First-principles data

Rb2Mg3S4 (Ibam) / r2SCAN+rVV10 / mean Bader basin volume (Rb): 28.2 Å³ / mean Bader basin volume (Mg): 6.2 Å³ / mean Bader basin volume (S): 39.4 Å³
ZnPtAs (F-43m) / GGA-PBEsol (remark: without LO-TO splitting) / highest zone-center phonon frequency: 163 cm⁻¹
AgAlSnS4 (I-4) / PET-OMat-S+D3(BJ) (machine-learned potential) / shear modulus (Hill average): 15.49 GPa / Young's modulus (Hill average): 40.58 GPa / elastic constant C11: 48.73 GPa / elastic constant C12: 22.64 GPa / elastic constant C13: 32.57 GPa / elastic constant C33: 50.25 GPa
Sc2Zr2N3 (C2/m) / r²SCAN / superconducting temperature at other mu star (0.10): 0.25 K / superconducting temperature at other mu star (0.16): 0.00 K
film of MgS (100) on cubic ZrO2 (111) / r2SCAN+rVV10 with HSE06 band edges / valence offset (film less substrate): 1.79 eV / conduction offset (film less substrate): 0.63 eV
Al2Te4O11 (P21/c) / HSE / theoretical least direct gap: 4.09 eV / theoretical band gap with spin-orbit coupling: 3.95 eV / theoretical least direct gap with spin-orbit coupling: 4.04 eV
LiRuF6 (P312), (11-20)-plane biaxial strain: +3%, cell clamped out of plane / HSE / mean distance to the nearest neighbour: 1.892 Å / shortest distance from Ru to its first shell of neighbours: 1.856 Å / longest distance from Ru to its first shell of neighbours: 1.861 Å
VPtS3Se (P3m1), spin polarisation off / rev-vdW-DF2 / volume: 18.9 Å³ per atom
CuC3NH4I (P-1), Si atom occupying a N lattice site, reservoirs: phases into which the host would decompose / r2SCAN+rVV10 with HSE06 band edges / formation energy with Fermi level at valence band top (charge +1): 2.81 eV / formation energy with Fermi level at valence band top (charge 0): 3.16 eV / formation energy with Fermi level at valence band top (charge -1): 4.35 eV
LiNiAsO4 (Imma), (001) surface / r2SCAN+U / surface energy: 1.02 J/m²
ErCrTeO6 (P-31c) / r2SCAN+U (remark: 4f levels left out) / energy above hull: 0.0 meV/atom / density: 6.78 g/cm³ / net moment without 4f moments: 0.00 μB per formula unit / formation energy with spin-orbit coupling: -2.418 eV/atom
C2H6N4Se2 (P21/c), (001) biaxial strain, ε = +0.5% / HSE06+D3(BJ) / mean electron effective mass: 2.90 electron masses